First-principles data

compound & space group & system & functional & remark & result \\
\hline
In₂Te₅(I) & - & - & r2SCAN+SOC & The undoped crystal's own electrons and holes change the coefficient by 10 μV/K or more up to 10¹⁸ per cm³ at 900 K, and the second set's often at heavier doping and lower temperature too. Those values hang on the gap, and on giving electrons and holes the same relaxation time. r2SCAN usually makes a gap too narrow. HSE06 gives these bands a gap of 1.22 eV & Seebeck coefficient at zero doping and 600 K with 1/τ(E) ∝ DOS(E) -705 μV K⁻¹; Seebeck coefficient at zero doping and 900 K with 1/τ(E) ∝ DOS(E) -474 μV K⁻¹ \\
Ba₃Pt₂As₄ & C2/m & - & r2SCAN+rVV10 & - & N_5d(EF) of Ba in states/(eV·Ba atom) 0.20; N_5d(EF) of Pt in states/(eV·Pt atom) 0.37; N_4s(EF) of As in states/(eV·As atom) 0.019; N_4p(EF) of As in states/(eV·As atom) 0.42 \\
Mn3Al2B2 & Cmmm & (010) surface, ending in half a plane of Mn over Al & r2SCAN meta-GGA & - & γ_surf 1.80 J/m2 \\
ZrGeO₄ & I4₁/a & cadmium atom occupying a zirconium lattice site, 1-in-4 replacement & DFT-LDA & - & calculated maximum bandgap in the neighbourhood of the Fermi energy 3.590 eV; calculated energy of the lowest unoccupied state relative to the highest occupied state 0.000 eV \\
MnCoGa & I4mm & (110) facet, t_film = 6.3 Å & r2SCAN meta-GGA & - & density of states within about 0.2 eV of the Fermi energy 0.393 states/eV per atom; spin polarization near the Fermi level -17.89 %; largest atomic spin magnetic moment 3.825 μB \\
Ce₂Ru₃Ge₅ & Ibam & - & r2SCAN meta-GGA & - & formation energy -0.67 eV/atom \\
Ni₅CuIn₂ & Pbam & - & r2SCAN meta-GGA & - & density of states at the Fermi level 0.63 per eV per atom \\
MgBe3Se4 & P-43m & +3% biaxial strain in the (001) plane & B1WC & - & calculated direct band gap 3.287 eV; E_strain 10.40 meV per atom; mean in-plane normal stress in the tension-positive convention 2.887 GPa \\
MgZnSeS & P3m1 & - & r2SCAN meta-GGA & signs depend on the cell's orientation & 22 component of the linear electro-optic tensor r 1.48 pm/V; 33 component of the linear electro-optic tensor r 0.51 pm/V; 13 component of the linear electro-optic tensor r -0.48 pm/V; 51 component of the linear electro-optic tensor r -0.28 pm/V \\
Cs2LiNd(BO3)2 & Pbcm & - & r2SCAN meta-GGA & - & magnitude of e²qQ/h at the Li site 0.112 MHz; highest NQR transition frequency for Li 0.059 MHz \\
LaCu₃Al₅ & Cmcm & - & r2SCAN meta-GGA & - & ε2^inter(0.5 eV) 61; ε2^inter(0.75 eV) 58; ε2^inter(1 eV) 42; ε2^inter(1.25 eV) 39; ε2^inter(1.5 eV) 39; ε2^inter(2 eV) 27 \\
monoclinic HfO₂ & - & defect pair of an interstitial lithium atom and a sulfur atom occupying an oxygen lattice site & HSE06 hybrid DFT & some electrons of S_O–Li_i(0) may be the host's own; a level of S_O–Li_i may be missing & total magnetization for charge state q = 0 1 μB \\